Simulation summary

- tin(II) telluride [Pm-3m]: r2SCAN+rVV10 magnetic moment per formula unit 0.00 μB
- UHgSrBr₆ [P-31c]: r2SCAN+rVV10 net moment per formula unit 2.00 μB
- Ni₄Sc₃Y [R-3m]: DFT-r2SCAN net moment 0.00 μB/formula unit
- strontium zirconium selenide [Pnma]: DFT-r2SCAN net magnetic moment 0.00 μB/formula unit
- InCaTe₂ [P4/mmm]: r2SCAN+rVV10 total spin moment 0.00 μB/formula unit
- mercury(II) tungstate [P2/c]: DFT-r2SCAN magnetic moment 0.00 μB per formula unit
- Cr₃Fe₂Cu₅O₁₀ [C2/m]: DFT-HSE06 total magnetic moment 0.00 μB/formula unit
- Hf3PbB5 [P-6m2]: DFT-r2SCAN magnetic moment 0.00 μB/formula unit